We ran HSE12s on In2SeS in P4/mmm (1 + 1 superlattice) and found that its mean density of states in a window of roughly ±0.4 eV centred on E_F is 0.380 states/eV per atom.
We ran BEEF-vdW on CrTi5MoN7 in R3m, rhombohedral and found that its mean density of states in a window of roughly ±0.4 eV centred on E_F is 0.458 states/eV per atom, its spin polarization near E_F is -0.09 % and its maximum spin magnetic moment on a single atom is 2.273 μB.
When Y3Ir2Pd in Cmmm is calculated with HSE06, the mean density of states in a window of roughly ±0.4 eV centred on E_F is 0.358 states/eV per atom.
We ran BEEF-vdW on Pd8SnAs2 in P-1, triclinic and found that its mean density of states in a window of roughly ±0.4 eV centred on E_F is 0.406 states/eV per atom.
We ran r2SCAN+SOC on Ti3Pt2Si3 in Cmcm and found that its mean density of states in a window of roughly ±0.4 eV centred on E_F is 0.560 states/eV per atom.
When InTa3B8 in P6/mmm is calculated with GGA-PBEsol, the mean density of states in a window of roughly ±0.4 eV centred on E_F is 0.247 states/eV per atom, the Hill-averaged shear modulus G_H is 112.9 GPa, the Hill Young's modulus E_H is 278.1 GPa, the elastic constant C11 is 543.5 GPa, the elastic constant C12 is 69.31 GPa and the elastic constant C13 is 66.89 GPa.
We ran AM05 on Sc3GeN2 in P63/mmc, hexagonal and found that its mean density of states in a window of roughly ±0.4 eV centred on E_F is 0.207 states/eV per atom.
When Zr substituting for Ti in TiIr4Zn2Ga in P4/mmm (1 in 4) is calculated with r²SCAN, the mean density of states in a window of roughly ±0.4 eV centred on E_F is 0.192 states/eV per atom.